DFT results

crystal	space group	functional	remark	result
PbGe4O9	C2	r2SCAN	-	unit cell volume 358.7 Å³; number of formula units Z 2
Ti2CuAl3	Cmmm	HISS	-	unit cell volume (Z = 2) 179.9 Å³
Al2Re	I4/mmm	r2SCAN	-	unit cell volume 86.28 Å³; number of atoms in the cell 6
Na3P	Pm-3m	PBEsol	-	unit cell volume 162.9 Å³; number of formula units Z 1; volume per atom 40.73 Å³
AsB	P6_3/mmc	GFN1-xTB (tight binding)	-	unit cell volume 68.49 Å³; number of formula units Z 2
F2Mg	Imma	PET-OMat-S+D3(BJ) (machine-learned potential)	-	unit cell volume 221.8 Å³; number of formula units Z 4
GeO8TiZr2	I-4	r2SCAN	-	unit cell volume (24 atoms) 254.9 Å³
Rb6Sn6Tl6Zn	R-3	r2SCAN	-	unit cell volume (hexagonal axes) 2151 Å³; number of atoms in the cell 57
Pb5S4Se	I4/mmm	MACE-MPA-0 (machine-learned potential)	-	unit cell volume 557.8 Å³; number of formula units Z 2
Bi4TeSO12	C222	rMS-RPBEl	-	unit cell volume (Z = 2) 521.9 Å³; volume per atom 14.50 Å³
Hf3N4	Pnma	PBEsol	-	unit cell volume 332.8 Å³; number of atoms in the cell 28
Ba2GaPt	R3m	PBEsol	-	unit cell volume (hexagonal axes, Z = 3) 438.2 Å³; volume per atom 36.52 Å³
Bi2HgSn2	P-1	PBEsol	-	unit cell volume 141.3 Å³; number of atoms in the cell 5
H6HfK2	P-62m	BLYP	-	unit cell volume (Z = 1) 119.0 Å³; volume per atom 13.23 Å³
C8H12Br2O4	P2_1/c	r2SCAN+rVV10	-	unit cell volume (52 atoms) 540.3 Å³
Al2As3Ga2P	Fmm2	GFN1-xTB (tight binding)	-	unit cell volume 719.1 Å³; number of formula units Z 4
C16H10HgN4O2	P-1	HSE06+D3(BJ)	doubtful: the cell isn't fully relaxed	unit cell volume (Z = 1) 343.5 Å³
kesterite Cu2Se4SnZn	I-4	PET-MAD-S 1.6 (machine-learned potential)	-	unit cell volume (Z = 2) 371.1 Å³
NiSO4	Cmcm	PBEsol	-	unit cell volume (24 atoms) 252.2 Å³; volume per atom 10.51 Å³
AlCl6Lu	Pnn2	r2SCAN+rVV10	-	unit cell volume 374.4 Å³; number of formula units Z 2
RaNiSi	P4/nmm	r2SCAN	-	unit cell volume (6 atoms) 171.9 Å³
CoO2	P-4m2	r2SCAN+U	-	unit cell volume (12 atoms) 267.8 Å³; volume per atom 22.32 Å³
tetragonal O3PbTi	P4mm	PW91	doubtful: it relaxed to a cell whose proportions differ from the given one's by over 8%	unit cell volume 69.38 Å³; number of formula units Z 1
Na2S3Si	C2/m	PBEsol	-	unit cell volume (24 atoms) 532.4 Å³